Computed values

Compound & Symmetry & System & Method & Remark & Result \\
\hline
RuMo$_2$Se$_4$ & P$\bar{1}$, No. 2 & selenium-site iodine (I$_\text{Se}$), 2i site at (0.28, 0.79, 0.78) & HSE06 & - & transition level above valence band (+1/0) 0.88 eV; transition level below conduction band (+1/0) 0.03 eV \\
ferroelectric LiNbO3 & R3c & Sb on Nb's site & r²SCAN with HSE06 band edges & further charges may be stable; Its formation energy is below zero at every Fermi level, so either the crystal takes up this defect in bulk, or a competing phase that would limit it isn't listed & transition level above valence band (+1/0) 1.00 eV; transition level below conduction band (+1/0) 4.03 eV \\
NaPrTe$_2$ & Fd$\bar{3}$m, No. 227 & tellurium self-interstitial (Te$_\text{i}$) & HSE06 & 4f levels left out & transition level above valence band (+2/0) 0.41 eV; transition level below conduction band (+2/0) 1.21 eV \\
SiSeS & P2$_1$/c, No. 14 & silicon-site phosphorus (P$_\text{Si}$) & r²SCAN+rVV10 with HSE06 band edges & - & transition level above valence band (+1/0) 1.92 eV; transition level below conduction band (+1/0) 1.78 eV; transition level above valence band (0/-1) 2.05 eV; transition level below conduction band (0/-1) 1.64 eV \\
MgCdSi2As4 & I-4 & Si on Mg's site & HSE06 & - & transition level above valence band (+2/+1) 1.03 eV; transition level below conduction band (+2/+1) 0.86 eV; transition level above valence band (+1/0) 1.24 eV; transition level below conduction band (+1/0) 0.65 eV \\
witherite (barium carbonate) & - & vacant oxygen site (Va$_\text{O}$), 8d site (0.08, 0.04, 0.82) & r²SCAN with HSE06 band edges & - & transition level above valence band (+2/+1) 1.48 eV; transition level below conduction band (+2/+1) 4.80 eV; transition level above valence band (+1/0) 2.52 eV; transition level below conduction band (+1/0) 3.75 eV; transition level above valence band (0/-1) 5.88 eV; transition level below conduction band (0/-1) 0.40 eV \\
Al$_4$GeO$_8$ & C2/m, No. 12 & germanium on the aluminum site (Ge$_\text{Al}$), 4i site at (0.24, 0, 0.64) & DD-RSH-CAM & - & transition level above valence band (+1/-1) 6.57 eV; transition level below conduction band (+1/-1) 1.57 eV \\
Gd2S3-type yttrium oxide & - & oxygen-site carbon (C$_\text{O}$), Wyck. 4c, x/a = 0.13, y/b = 0.25, z/c = 0.78 & DD-RSH-CAM & further charges may be stable & transition level above valence band (-1/-2) 4.22 eV; transition level below conduction band (-1/-2) 1.16 eV \\
calcium tartrate (C$_4$H$_4$CaO$_6$) & C2/c, No. 15 & vacant oxygen site (Va$_\text{O}$), frac. coords [0.1, 0.46, 0.8], Wyckoff symbol 8f & DD-RSH-CAM & - & transition level above valence band (+2/0) 2.81 eV; transition level below conduction band (+2/0) 6.29 eV \\
alpha-quartz silica & P3$_2$21, No. 154 & defect pair of a vacant silicon site and silicon-site zirconium (Va$_\text{Si}$–Zr$_\text{Si}$) & HSE06 & Zr_Si–v_Si can rearrange into a lower defect & transition level above valence band (0/-1) 2.56 eV; transition level below conduction band (0/-1) 5.22 eV \\
Rb$_2$(OH)Br & P2$_1$/m, No. 11 & bromine self-interstitial (Br$_\text{i}$) & HSE06 & - & transition level above valence band (+1/0) 1.88 eV; transition level below conduction band (+1/0) 3.17 eV; transition level above valence band (0/-1) 1.92 eV; transition level below conduction band (0/-1) 3.13 eV \\
RTP (rubidium titanyl phosphate) & - & oxygen-site chlorine (Cl$_\text{O}$), 4a site at (0.22, 0.55, 0.68) & HSE06 & - & transition level above valence band (+1/0) 3.56 eV; transition level below conduction band (+1/0) 1.22 eV \\
La$_2$GaN$_3$ & C2/c, No. 15 & gallium-site chromium (Cr$_\text{Ga}$) & HSE06 & - & transition level above valence band (0/-1) 2.23 eV; transition level below conduction band (0/-1) 0.40 eV; transition level above valence band (-1/-2) 2.32 eV; transition level below conduction band (-1/-2) 0.31 eV \\
melt-quenched amorphous Zr$_{0.3333}$O$_{0.6667}$ & - & zirconium-site lead (Pb$_\text{Zr}$), site average & HSE06 & this method failed its lab check; a learned potential made the glass & transition level above valence band (0/-1) 3.03 eV; transition level below conduction band (0/-1) 2.18 eV; transition level above valence band (-1/-2) 2.43 eV; transition level below conduction band (-1/-2) 2.77 eV; transition level above valence band (0/-2) 2.73 eV; transition level below conduction band (0/-2) 2.48 eV \\
Mg$_5$CdS$_6$ & C2/m, No. 12 & interstitial hydrogen atom (H$_\text{i}$) & r²SCAN with HSE06 band edges & further charges may be stable & transition level above valence band (+1/-1) 2.58 eV; transition level below conduction band (+1/-1) 0.48 eV \\
silver metaphosphate (AgPO$_3$) & P2$_1$/c, No. 14 & silver self-interstitial (Ag$_\text{i}$) & r²SCAN with HSE06 band edges & further charges may be stable & transition level above valence band (+1/-1) 3.11 eV; transition level below conduction band (+1/-1) 0.71 eV \\
Hg2GeO4 & Fddd & Ge vacancy & r²SCAN+rVV10 with HSE06 band edges & further charges may be stable & transition level above valence band (+3/+1) 0.82 eV; transition level below conduction band (+3/+1) 1.47 eV; transition level above valence band (+1/0) 1.33 eV; transition level below conduction band (+1/0) 0.96 eV; transition level above valence band (0/-1) 1.96 eV; transition level below conduction band (0/-1) 0.33 eV \\
SnGeO$_4$ & I4$_1$md, No. 109 & germanium on the tin site (Ge$_\text{Sn}$) & r²SCAN with HSE06 band edges & - & transition level above valence band (+1/0) 0.38 eV; transition level below conduction band (+1/0) 2.68 eV \\
BiCuO$_2$ & P2$_1$/m, No. 11 & interstitial hydrogen atom (H$_\text{i}$) & r²SCAN+rVV10 with HSE06 band edges & - & transition level above valence band (+1/-1) 1.57 eV; transition level below conduction band (+1/-1) 0.26 eV \\
CaMg$_2$As$_2$ & P$\bar{3}$m1, No. 164 & calcium self-interstitial (Ca$_\text{i}$) & HSE06 & further charges may be stable & transition level above valence band (+2/+1) 1.80 eV; transition level below conduction band (+2/+1) 0.11 eV; transition level above valence band (+1/0) 1.88 eV; transition level below conduction band (+1/0) 0.03 eV \\
alpha-PbO2-type SnO2 & Pbcn & interstitial O & HSE06 & - & transition level above valence band (+2/+1) 1.25 eV; transition level below conduction band (+2/+1) 1.88 eV; transition level above valence band (+1/0) 1.30 eV; transition level below conduction band (+1/0) 1.84 eV \\
4H-silicon carbide & - & silicon-site calcium (Ca$_\text{Si}$), 2a site at (0, 0, 0) & HSE06 & - & transition level above valence band (+1/0) 0.60 eV; transition level below conduction band (+1/0) 2.54 eV; transition level above valence band (0/-1) 1.02 eV; transition level below conduction band (0/-1) 2.12 eV; transition level above valence band (-1/-2) 1.61 eV; transition level below conduction band (-1/-2) 1.54 eV \\
germanium disulfide (GeS$_2$) & I$\bar{4}$2d, No. 122 & sulfur self-interstitial (S$_\text{i}$) & HSE06 & - & transition level above valence band (+2/0) 0.59 eV; transition level below conduction band (+2/0) 3.11 eV \\
monoclinic GaAlO$_3$ & C2/m, No. 12 & vacant oxygen site (Va$_\text{O}$), 4i site at (0.5, 0, 0.24) & r²SCAN with HSE06 band edges & further charges may be stable & transition level above valence band (+2/0) 1.89 eV; transition level below conduction band (+2/0) 3.25 eV \\
Ca$_2$PtSnO$_6$ & P2$_1$/c, No. 14 & tin-site aluminum (Al$_\text{Sn}$) & r²SCAN with HSE06 band edges & further charges may be stable & transition level above valence band (0/-1) 0.45 eV; transition level below conduction band (0/-1) 2.31 eV \\
Be2GeSiAs4 & I-4 & Fe on Ge's site & r²SCAN with HSE06 band edges & - & transition level above valence band (0/-1) 0.34 eV; transition level below conduction band (0/-1) 0.92 eV \\
Sr$_2$InTaO$_6$ & I4/m, No. 87 & strontium-site lithium (Li$_\text{Sr}$) & DD-RSH-CAM & The perfect crystal gains by a distortion that a defect or a carrier set off in another calculation, so it is probably unstable at 0 K, and these numbers are for the undistorted form & transition level above valence band (0/-1) 1.97 eV; transition level below conduction band (0/-1) 5.31 eV \\
silicon (Si) & - & defect pair of a gallium substitutional and a gold substitutional (Ga$_\text{Si}$–Au$_\text{Si}$) & HSE06 & at or just beyond a band edge in HSE06 & transition level above valence band (+2/+1) -0.10 eV; transition level below conduction band (+2/+1) 1.24 eV \\
Ca3Al2Si3O12 & Ia-3d & N on O's site & DD-RSH-CAM & further charges may be stable & transition level above valence band (+3/+2) 1.28 eV; transition level below conduction band (+3/+2) 7.90 eV; transition level above valence band (+2/+1) 2.65 eV; transition level below conduction band (+2/+1) 6.53 eV; transition level above valence band (+1/0) 3.12 eV; transition level below conduction band (+1/0) 6.06 eV \\
trigonal Se & P3121 & As on Se's site & DD-RSH-CAM & - & transition level above valence band (0/-1) 0.84 eV; transition level below conduction band (0/-1) 0.79 eV \\
luzonite-type InGa$_3$P$_4$ & - & vacant phosphorus site (Va$_\text{P}$) & DD-RSH-CAM & further charges may be stable & transition level above valence band (-1/-3) 1.85 eV; transition level below conduction band (-1/-3) 0.30 eV \\
gallium vanadate (GaVO$_4$) & Cmcm, No. 63 & vacant vanadium site (Va$_\text{V}$) & r²SCAN with HSE06 band edges & further charges may be stable & transition level above valence band (+2/+1) 1.20 eV; transition level below conduction band (+2/+1) 3.56 eV; transition level above valence band (+1/-1) 2.56 eV; transition level below conduction band (+1/-1) 2.20 eV; transition level above valence band (-1/-2) 2.99 eV; transition level below conduction band (-1/-2) 1.77 eV \\